Calculated properties

KNp2Te6 (Immm), +3% biaxial strain in the (001) plane, other dimensions held
functional: r2SCAN+SOC
calculated band gap Eg: 0.0 eV

tetragonal Y2RhIr3Si4 (P-4m2)
functional: DFT (r2SCAN)
CIE L*: 77
a* coordinate in CIELAB color space: -2
CIELAB b*: 8
colour coordinate C* (CIELAB): 8

cubic Fe3Ir4Al8 (Pm-3m)
functional: DFT (r2SCAN)
heat of formation: -0.7 eV per atom

cubic NaSrPd4 (F-43m)
functional: DFT (r2SCAN)
ωp: 3.81 eV
Fermi velocity vF (rms): 5.03 ×10⁵ m/s
λ × ρ0: 17.8 ×10⁻¹⁶ Ω m²

Sr2Pd4CuSn3 (P-4m2)
functional: DFT (r2SCAN)
orbital-resolved DOS at EF for Sr 4d (eV⁻¹ per Sr atom): 0.42
orbital-resolved DOS at EF for Pd 4d (eV⁻¹ per Pd atom): 0.26
orbital-resolved DOS at EF for Cu 3d (eV⁻¹ per Cu atom): 0.12
orbital-resolved DOS at EF for Sn 5s (eV⁻¹ per Sn atom): 0.046
orbital-resolved DOS at EF for Sn 5p (eV⁻¹ per Sn atom): 0.67

monoclinic Rh3Pt (C2/m)
functional: DFT (r2SCAN)
heat of formation: 0.0 eV per atom

CdCu3S3Se (Pmm2)
functional: DFT (r2SCAN)
crystallographic density Dx: 5.013 g/cm^3
avg. NN distance rNN: 2.291 Å
unit-cell parameter a: 3.826 Å
unit-cell parameter b: 3.844 Å
unit-cell edge length c: 10.77 Å
average nearest-neighbor distance at the 4-coordinate Cu site: 2.291 Å

CdZnTe2 (Cm), Cd on Zn's site, site 2a at 0.49 0 0.49, in the growth that favours it most
functional: r2SCAN+rVV10 with HSE06 band edges
midgap formation energy: 0.03 eV

monoclinic Li4RhTiO6 (C2)
functional: DFT (r2SCAN)
total magnetic moment per atom: 0.0 μ_B/atom

cubic Y4Ir7Ge6 (Im-3m)
functional: PET-OMAD-S (machine-learned potential)
bulk elastic modulus: 168 GPa

tetragonal LiZnInF6 (P42nm)
functional: DFT (r2SCAN)
lithium electric field gradient (Vzz): -0.041 ×10²¹ V/m²
lithium electric field gradient (EFG) asymmetry parameter: 0.24
modulus of the lithium nuclear quadrupole coupling e²Qq/h: 0.039 MHz
highest Li NQR frequency: 0.020 MHz
zinc electric field gradient (Vzz): 1.98 ×10²¹ V/m²
zinc electric field gradient (EFG) asymmetry parameter: 0.13

cubic WAu7 (Fm-3m)
functional: mBEEF
remark: doubtful: a missing or small moment may come from starting with too little spin, or none
density of states within about 0.2 eV of the Fermi energy: 1.079 states/eV per atom

HfNi3 (Pm-3m)
functional: optB88-vdW
wavenumber of the lowest-lying optical phonon at the Brillouin zone centre (negative if imaginary): 137.3 cm-1

tetragonal LaPt2Al4Si (P4/nmm)
functional: DFT (r2SCAN)
n(Al 3p) per atom summed over filled states: 2.1
centre of gravity of the occupied Al 3p states with respect to the Fermi energy: -3.77 eV
n(Si 3p) per atom summed over filled states: 3.0
centre of gravity of the occupied Si 3p states with respect to the Fermi energy: -3.05 eV

Mg3Rh4Ge (P4/mmm)
functional: DFT (r2SCAN)
CIE L*: 79
a* coordinate in CIELAB color space: 0.00
CIELAB b*: 5
colour coordinate C* (CIELAB): 5

orthorhombic Y3Co2Si2 (Pbcm)
functional: DFT (r2SCAN)
heat of formation: -0.6 eV per atom